Lu3InC (Pm-3m)
functional: PBEsol
average volume per atom: 21.0 Å^3/atom

Ca2Ir3Pt6B5 (P3m1)
functional: r2SCAN
ρ_calc: 13.22 g cm⁻³
cohesive energy of the solid: 6.25 eV atom⁻¹
N(EF): 0.20 per eV per atom